Calculated properties

According to DFT (r2SCAN), Zr3IrC (Cmcm) has a conventional cell volume (Z = 4) of 348.6 Å³. At the DFT (PBEsol) level, Lu2Pt2BiSb (R3m) shows a conventional cell volume (hexagonal axes, 18 atoms) of 413.1 Å³. At the hybrid DFT (HSE06) level, MgZn8GeF20 (Cm, #8) shows a conventional cell volume of 723.6 Å³ and a number of atoms in the cell of 60. At the DFT (PBE) level, ordered Hf0.5Zr0.5O2 (I4_1/a, #88) shows a conventional cell volume of 273.2 Å³ and a number of atoms in the cell of 24. At the hybrid DFT (HSE06) level, Ca3GaN (Pm-3m, #221) shows a conventional cell volume (Z = 1) of 115.6 Å³. At the DFT (r2SCAN) level, CdTe (P4_2/mnm, #136) shows a conventional cell volume (Z = 4) of 297.1 Å³ and a volume per atom of 37.13 Å³. At the PET-OMAD-S+D3(BJ) (machine-learned potential) level, In2AlN3 (Cmc21) shows a conventional cell volume of 320.0 Å³ and a number of atoms in the cell of 24. According to DFT (r2SCAN), YSc2Au6 (C2/m, #12) has a conventional cell volume of 348.1 Å³, a number of atoms in the cell of 18 and a volume per atom of 19.34 Å³. According to DFT (r2SCAN), NaLiTlF5 (C2/c, #15) has a conventional cell volume of 459.2 Å³, a number of formula units Z of 4 and a volume per atom of 14.35 Å³. At the r²SCAN+rVV10 level, CsCuCl3 (P212121) shows a conventional cell volume (20 atoms) of 601.6 Å³. At the hybrid DFT (HSE06) level, La2CuGeAl6 (P4mm) shows a conventional cell volume (Z = 1) of 202.0 Å³. According to PBE0, Cu(OH)F (Pna2_1, #33) has a conventional cell volume (Z = 4) of 141.1 Å³ and a volume per atom of 8.820 Å³. According to PET-OMAD-S (machine-learned potential), Zr4Au (C2/m, #12) has a conventional cell volume (Z = 2) of 210.2 Å³. At the PBE+U level, Sr4ScMn2O9 (Fmm2) shows a conventional cell volume (Z = 4) of 889.0 Å³ and a volume per atom of 13.89 Å³. According to hybrid DFT (HSE06), Zr2HfN3 (Immm, #71) has a conventional cell volume of 141.2 Å³ and a number of atoms in the cell of 12. At the vdW-DF3-opt2 level, InSnSeCl (Pmn2_1, #31) shows a conventional cell volume (Z = 2) of 221.6 Å³. According to DFT (r2SCAN), Mo2MnCr2Fe (C2/m, #12) has a conventional cell volume (12 atoms) of 148.8 Å³. At the r²SCAN+U level, CoTiTaO6 (Cmm2, #35) shows a conventional cell volume (36 atoms) of 371.5 Å³. According to rev-vdW-DF2, TaWSe4 (P-6m2, #187) has a conventional cell volume (Z = 1) of 127.7 Å³. According to vdW-DF-cx, chalcopyrite AgAlSe2 (I-42d, #122) has a conventional cell volume of 389.4 Å³, a number of atoms in the cell of 16 and a volume per atom of 24.34 Å³. At the vdW-DF3-opt2 level, Ba2ReH7 (Cm) shows a conventional cell volume of 282.9 Å³ and a number of formula units Z of 2. At the r²SCAN+rVV10 level, RbTlCu2Cl4 (I222, #23) shows a conventional cell volume of 423.7 Å³, a number of atoms in the cell of 16 and a volume per atom of 26.48 Å³. At the PET-MAD-S 1.6 (machine-learned potential) level, InHgAsS3 (Cc, #9) shows a conventional cell volume (Z = 4) of 608.8 Å³ and a volume per atom of 25.37 Å³. According to PET-OMAD-S (machine-learned potential), VSbRh6 (P4/mmm) has a conventional cell volume of 112.3 Å³ and a number of atoms in the cell of 8.